Simulation summary

* VPbLiCl₆ in P312: r2SCAN+U mean Bader basin volume (Li) 3.6 Å³, mean Bader basin volume (Pb) 24.5 Å³, mean Bader basin volume (V) 9.4 Å³, mean Bader basin volume (Cl) 30.4 Å³
* amorphous Si₀.₆La₀.₂₁B₀.₁₉Ox: r2SCAN+rVV10 (remark: a learned potential made the glass) harmonic heat capacity (100 K) 0.231 J/(g K), harmonic heat capacity (150 K) 0.339 J/(g K), harmonic heat capacity (200 K) 0.428 J/(g K), harmonic heat capacity (250 K) 0.502 J/(g K), harmonic heat capacity (300 K) 0.563 J/(g K), harmonic heat capacity (400 K) 0.658 J/(g K)